Compound & Space group & Functional & Unit-cell volume (96 atoms) [Å³] \\
\hline
Cd3TeS2 & Fdd2 & r2SCAN+rVV10 & 2676 \\